1. LaAuGa2 [R-3m], Si substituting for Ga, 1 in 16: HSE06 hybrid DFT density of states within about 0.4 eV of the Fermi level 0.363 states/eV per atom
2. chalcopyrite silver gallium sulfide [I-42d, #122]: r2SCAN meta-GGA hole mass in the heaviest direction 1.30 mₑ, holes' distance to the next band at their edge 0.28 eV, holes' least distance to the next band, among the states near their edge 0.22 eV, distance from the holes' edge to the other spin's 0.00 eV
3. rock-salt BaO [Fm-3m], N on O's site: r²SCAN with HSE06 band edges emission width at 300 K (hole capture at charge -1) 0.49 eV
4. SnBi<sub>2</sub>Sb [R-3m, #166]: r²SCAN+rVV10 states at Fermi level with spin-orbit coupling 0.56 per eV per atom
5. ordered CoGe<sub>0.625</sub>Si<sub>0.375</sub> [R3, #146], Zn-for-Co substitution (ZnCo) (site 4 of 4), substituted fraction x = 1/16: GGA-PBEsol density of states within about 0.4 eV of the Fermi level 0.405 states/eV per atom
6. Y3Ag3ZrSe8 [R-3m]: r²SCAN+rVV10 electron mass (in the ab plane) 0.97 m_e, electron mass (along c) 1.4 m_e
7. MgSn(BO<sub>3</sub>)<sub>2</sub> [R-3, #148]: r2SCAN meta-GGA strongest Raman line 476 cm-1, strongest Raman line percent of area 75, strongest Raman line efficiency 130 ×10⁻⁹ per cm per sr, total Raman efficiency 170 ×10⁻⁹ per cm per sr, mean electronic permittivity 3.17
8. GeSc<sub>2</sub>Se<sub>4</sub> [R3m, #160]: DFT-LDA (remark: doubtful: the gap is so narrow that the bands may be crossed or inverted) calculated band gap 0.02 eV
9. tetragonal BaGd<sub>2</sub>Mn<sub>2</sub>O<sub>7</sub> [P4<sub>2</sub>/mnm, #136]: r²SCAN+U absorption of a small sphere in water (400 to 700 nm) 10 μm²/μm³, absorption of a small sphere in water (700 to 1350 nm) 16 μm²/μm³
10. YAsO4 [P21/c]: r2SCAN meta-GGA electron mass (at 10° from the normal to the bc plane) 0.48 m_e, electron mass (along b) 0.51 m_e, electron mass (at 10° from c) 0.54 m_e
11. SrCo<sub>2</sub>Ge<sub>2</sub> [I4/mmm, #139], dilute limit of P doping: r2SCAN meta-GGA (remark: it replaces Ge; with a chemical potential of -0.37 eV for the replaced atom) heat of solution from its element -1.50 eV
12. cubic ZnGa<sub>2</sub>O<sub>4</sub> (100) with a t-ZrO<sub>2</sub> (001) overlayer: r²SCAN+rVV10 shortest distance across 1.82 Å